Task: estimate the DFT-r2SCAN result for Ca2 Sc3 Sn4 [P21/c, #14].
Answer: compression modulus 60 GPa

Q: What does SevenNet-l3i5 (machine-learned potential) give for Ca2CuWO6 [C2/m]?
A: The compression modulus is 97 GPa.

Task: estimate the r²SCAN+U result for copper(II) gallate [Pmma, #51].
Answer: compression modulus 190 GPa

Q: What does DFT-r2SCAN give for Nb1 Pd1 Ti2 [Fm-3m, #225]?
A: The compression modulus is 156 GPa.

Task: estimate the DFT-PBEsol result for As1 Cu1 Mg1 P1 Y1 [P3m1, #156] (superlattice with 2/2 periodicity) (remark: doubtful: differences from other cells or methods may come from unequal k-meshes, smearings or other settings).
Answer: compression modulus 81 GPa

Task: estimate the DFT-r2SCAN result for B1 Ni4 Pr1 [P6/mmm, #191].
Answer: compression modulus 161 GPa

Q: What does r²SCAN+rVV10 give for BaLa2In2Se7 [Pbam]?
A: The compression modulus is 53 GPa.

Task: estimate the DFT-HSE06 result for Cl2 F4 Hf1 Rb2 [C2/m, #12].
Answer: compression modulus 14 GPa

Task: estimate the DFT-r2SCAN result for Ir1 La1 O1 P1 [P4/nmm, #129].
Answer: compression modulus 123 GPa

Task: estimate the r²SCAN+rVV10 result for ordered BaTe0.5Se0.5 [P4/mmm, #123].
Answer: compression modulus 36 GPa

Task: estimate the DFT-r2SCAN result for BaPdCu2 [R3m].
Answer: compression modulus 57 GPa

Task: estimate the PET-OMAD-S (machine-learned potential) result for ordered W0.375Mo0.625 [C2, #5].
Answer: compression modulus 274 GPa